- gallium telluride (R3m, No. 160), gap: HSE06, wavelength: 589, thickness: 500: r2SCAN with independent particles and HSE06's gap difference in optical absorption threshold between polarizations 0.88 eV, α(589 nm) 1.03 per μm, theoretical maximum solar cell efficiency for a film 500 nm thick 15.1 %, electronic contribution to the relative permittivity at the independent-particle level 8.33 [measured: GaTe (C2/m): electronic permittivity 6.2]